r2SCAN+SOC predicts that free carriers (electrons) in Ca2PtSnO6 in P2_1/c has a Seebeck coefficient α for a doping density of 1e+18/cm³ at 300 K of -625 uV/K, a Seebeck coefficient α for a doping density of 1e+19/cm³ at 300 K of -428 uV/K, a Seebeck coefficient α for a doping density of 1e+20/cm³ at 300 K of -241 uV/K and a Seebeck coefficient α for a doping density of 1e+21/cm³ at 300 K of -86 uV/K. PET-OMat-S (machine-learned potential) gives PdCu5P in P4/mmm a bulk modulus of 132 GPa.